DFT results

Ga2AlN3 in Imm2, no. 44, native Ga interstitial by r2SCAN with HSE06 band edges → transition level above valence band (+1/0) 3.47 eV, transition level below conduction band (+1/0) 0.30 eV, transition level above valence band (0/-1) 3.76 eV, transition level below conduction band (0/-1) 0.00 eV
magnesium oxide (MgO), N substitutional on O by HSE06 → transition level above valence band (+3/+1) 0.29 eV, transition level below conduction band (+3/+1) 6.25 eV, transition level above valence band (+1/0) 1.07 eV, transition level below conduction band (+1/0) 5.47 eV, transition level above valence band (0/-1) 2.45 eV, transition level below conduction band (0/-1) 4.10 eV
BaMgBiF in P4/nmm, Nd on Ba's site by r2SCAN+rVV10 with HSE06 band edges (remark: 4f levels left out) → transition level above valence band (+1/0) 1.48 eV, transition level below conduction band (+1/0) 0.02 eV
Mg3Al2Si3O12 in Ia-3d, Ti on Al's site by DD-RSH-CAM → transition level above valence band (+1/0) 4.94 eV, transition level below conduction band (+1/0) 4.30 eV, transition level above valence band (0/-1) 7.64 eV, transition level below conduction band (0/-1) 1.60 eV
Cu2HgGeSe2S2 in C2, La on Hg's site by r2SCAN with HSE06 band edges → transition level above valence band (+1/0) 0.75 eV, transition level below conduction band (+1/0) 0.01 eV
BiB2O4F in P3_2, no. 145, native O interstitial by r2SCAN with HSE06 band edges → transition level above valence band (+2/+1) 0.69 eV, transition level below conduction band (+2/+1) 5.26 eV, transition level above valence band (+1/0) 1.25 eV, transition level below conduction band (+1/0) 4.70 eV, transition level above valence band (0/-2) 3.16 eV, transition level below conduction band (0/-2) 2.79 eV
indium(III) telluride (In2Te3) in I4_1md, no. 109, native Te interstitial by r2SCAN+rVV10 with HSE06 band edges (remark: further charges may be stable) → transition level above valence band (0/-2) 1.49 eV, transition level below conduction band (0/-2) 0.43 eV
silica (SiO2) in C222_1, no. 20, F substitutional on O, Wyckoff site 8c, atomic coordinates 0.16, 0.22, 0.95 by r2SCAN with HSE06 band edges → transition level above valence band (+1/0) 4.78 eV, transition level below conduction band (+1/0) 2.71 eV, transition level above valence band (0/-1) 5.29 eV, transition level below conduction band (0/-1) 2.20 eV